DFT results

| Compound | Space group | Case | Method | Mean nearest-neighbor Ta–B bond distance [Å] | Mean nearest-neighbor Ti–B bond distance [Å] |
|---|---|---|---|---|---|
| Ti0.75Ta0.25B2 | P6/mmm | random solid solution | r²SCAN | 2.40 | 2.38 |